DFT results

formula & symmetry & system & method & result \\
\hline
InAg6Ni2 & Immm, orthorhombic & - & MACE-MPA-0 (machine-learned potential) & B0 91 GPa \\
Be3ZnTe4 & I-42m, tetragonal & H in an interstitial position (H_{i}) & the study of a defect in HSE06 (with r²SCAN's lattice and size correction) & HSE06 donor ionization energy 1.90 eV; acceptor transition level of the defect above the valence band maximum (HSE06) 0.84 eV; deepest defect level from the nearest band edge (HSE06) 0.84 eV; HSE06 defect formation energy of interstitial hydrogen in the +1 charge state (Fermi level at the VBM, H2 gas reservoir) 1.39 eV \\